First-principles data

amorphous Al76Y12Zr12 oxide by r2SCAN+rVV10 (remark: a learned potential made the glass) → constant-volume specific heat (harmonic approximation, 500 K) 0.807 J g⁻¹ K⁻¹, constant-volume specific heat (harmonic approximation, 600 K) 0.845 J g⁻¹ K⁻¹
amorphous Ge34As32Te34 by r2SCAN+rVV10 (remark: a learned potential made the glass) → constant-volume specific heat (harmonic approximation, 500 K) 0.267 J g⁻¹ K⁻¹, constant-volume specific heat (harmonic approximation, 600 K) 0.268 J g⁻¹ K⁻¹
melt-quenched amorphous AlNbLaO<sub>x</sub> (Al:Nb:La = 70:24:6) by r2SCAN+rVV10 (remark: a learned potential made the glass) → constant-volume specific heat (harmonic approximation, 500 K) 0.751 J g⁻¹ K⁻¹, constant-volume specific heat (harmonic approximation, 600 K) 0.787 J g⁻¹ K⁻¹
melt-quenched amorphous Ge–Se–S (16 at.% Ge, 54 at.% Se and 30 at.% S) by r2SCAN+rVV10 (remark: a learned potential made the glass) → constant-volume specific heat (harmonic approximation, 500 K) 0.379 J g⁻¹ K⁻¹, constant-volume specific heat (harmonic approximation, 600 K) 0.382 J g⁻¹ K⁻¹
melt-quenched amorphous Ge–Si–Te (13 at.% Ge, 32 at.% Si and 55 at.% Te) by r2SCAN+rVV10 (remark: a learned potential made the glass) → constant-volume specific heat (harmonic approximation, 100 K) 0.181 J g⁻¹ K⁻¹, constant-volume specific heat (harmonic approximation, 150 K) 0.217 J g⁻¹ K⁻¹, constant-volume specific heat (harmonic approximation, 200 K) 0.238 J g⁻¹ K⁻¹, constant-volume specific heat (harmonic approximation, 250 K) 0.251 J g⁻¹ K⁻¹, constant-volume specific heat (harmonic approximation, 300 K) 0.259 J g⁻¹ K⁻¹, constant-volume specific heat (harmonic approximation, 400 K) 0.268 J g⁻¹ K⁻¹
melt-quenched amorphous Si–N–O–H (62 at.% Si, 7 at.% N, 7 at.% O and 24 at.% H, mass density 2.115 g cm⁻³) by r2SCAN+rVV10 (remark: a learned potential made the glass; the alloy has partly unmixed) → constant-volume specific heat (harmonic approximation, 500 K) 1.00 J g⁻¹ K⁻¹, constant-volume specific heat (harmonic approximation, 600 K) 1.05 J g⁻¹ K⁻¹
melt-quenched amorphous titanium niobium lead oxide (Nb/(Ti+Nb+Pb) = 0.12, Pb/(Ti+Nb+Pb) = 0.08) by r2SCAN+rVV10 (remark: a learned potential made the glass) → constant-volume specific heat (harmonic approximation, 500 K) 0.672 J g⁻¹ K⁻¹, constant-volume specific heat (harmonic approximation, 600 K) 0.697 J g⁻¹ K⁻¹
melt-quenched amorphous TiNbPbO<sub>x</sub> (Ti:Nb:Pb = 74:20:6) by r2SCAN+rVV10 (remark: a learned potential made the glass) → constant-volume specific heat (harmonic approximation, 100 K) 0.212 J g⁻¹ K⁻¹, constant-volume specific heat (harmonic approximation, 150 K) 0.335 J g⁻¹ K⁻¹, constant-volume specific heat (harmonic approximation, 200 K) 0.433 J g⁻¹ K⁻¹, constant-volume specific heat (harmonic approximation, 250 K) 0.507 J g⁻¹ K⁻¹, constant-volume specific heat (harmonic approximation, 300 K) 0.562 J g⁻¹ K⁻¹, constant-volume specific heat (harmonic approximation, 400 K) 0.633 J g⁻¹ K⁻¹
melt-quenched amorphous silicon magnesium aluminum oxide (Mg/(Si+Mg+Al) = 0.13, Al/(Si+Mg+Al) = 0.08) by r2SCAN+rVV10 (remark: a learned potential made the glass) → constant-volume specific heat (harmonic approximation, 500 K) 0.985 J g⁻¹ K⁻¹, constant-volume specific heat (harmonic approximation, 600 K) 1.05 J g⁻¹ K⁻¹
melt-quenched amorphous hafnium yttrium oxide (Y/(Hf+Y) = 0.12) by r2SCAN+rVV10 (remark: a learned potential made the glass) → constant-volume specific heat (harmonic approximation, 500 K) 0.330 J g⁻¹ K⁻¹, constant-volume specific heat (harmonic approximation, 600 K) 0.341 J g⁻¹ K⁻¹
amorphous B37N32H31 at 2.405 g/cm³ by r2SCAN+rVV10 (remark: a learned potential made the glass; the glass is under strong stress) → constant-volume specific heat (harmonic approximation, 100 K) 0.151 J g⁻¹ K⁻¹, constant-volume specific heat (harmonic approximation, 150 K) 0.332 J g⁻¹ K⁻¹, constant-volume specific heat (harmonic approximation, 200 K) 0.536 J g⁻¹ K⁻¹, constant-volume specific heat (harmonic approximation, 250 K) 0.747 J g⁻¹ K⁻¹, constant-volume specific heat (harmonic approximation, 300 K) 0.952 J g⁻¹ K⁻¹, constant-volume specific heat (harmonic approximation, 400 K) 1.31 J g⁻¹ K⁻¹
melt-quenched amorphous As–Se (47 at.% As and 53 at.% Se) by r2SCAN+rVV10 (remark: a learned potential made the glass) → constant-volume specific heat (harmonic approximation, 100 K) 0.224 J g⁻¹ K⁻¹, constant-volume specific heat (harmonic approximation, 150 K) 0.268 J g⁻¹ K⁻¹, constant-volume specific heat (harmonic approximation, 200 K) 0.289 J g⁻¹ K⁻¹, constant-volume specific heat (harmonic approximation, 250 K) 0.301 J g⁻¹ K⁻¹, constant-volume specific heat (harmonic approximation, 300 K) 0.307 J g⁻¹ K⁻¹, constant-volume specific heat (harmonic approximation, 400 K) 0.314 J g⁻¹ K⁻¹
amorphous Si81H19 at 2.246 g/cm³ by r2SCAN+rVV10 (remark: a learned potential made the glass) → constant-volume specific heat (harmonic approximation, 100 K) 0.306 J g⁻¹ K⁻¹, constant-volume specific heat (harmonic approximation, 150 K) 0.475 J g⁻¹ K⁻¹, constant-volume specific heat (harmonic approximation, 200 K) 0.610 J g⁻¹ K⁻¹, constant-volume specific heat (harmonic approximation, 250 K) 0.710 J g⁻¹ K⁻¹, constant-volume specific heat (harmonic approximation, 300 K) 0.781 J g⁻¹ K⁻¹, constant-volume specific heat (harmonic approximation, 400 K) 0.870 J g⁻¹ K⁻¹
melt-quenched amorphous Si-Al-O-N (cation ratio Si:Al = 69:31, N/(N+O) = 0.65) by r2SCAN+rVV10 (remark: a learned potential made the glass) → constant-volume specific heat (harmonic approximation, 500 K) 0.973 J g⁻¹ K⁻¹, constant-volume specific heat (harmonic approximation, 600 K) 1.04 J g⁻¹ K⁻¹
amorphous Ca38B37Si25 oxide by r2SCAN+rVV10 (remark: a learned potential made the glass) → constant-volume specific heat (harmonic approximation, 100 K) 0.314 J g⁻¹ K⁻¹, constant-volume specific heat (harmonic approximation, 150 K) 0.471 J g⁻¹ K⁻¹, constant-volume specific heat (harmonic approximation, 200 K) 0.594 J g⁻¹ K⁻¹, constant-volume specific heat (harmonic approximation, 250 K) 0.693 J g⁻¹ K⁻¹, constant-volume specific heat (harmonic approximation, 300 K) 0.774 J g⁻¹ K⁻¹, constant-volume specific heat (harmonic approximation, 400 K) 0.897 J g⁻¹ K⁻¹
melt-quenched amorphous SnInGaZnO<sub>x</sub> (Sn:In:Ga:Zn = 57:20:14:9) by r2SCAN+rVV10 (remark: a learned potential made the glass) → constant-volume specific heat (harmonic approximation, 500 K) 0.456 J g⁻¹ K⁻¹, constant-volume specific heat (harmonic approximation, 600 K) 0.471 J g⁻¹ K⁻¹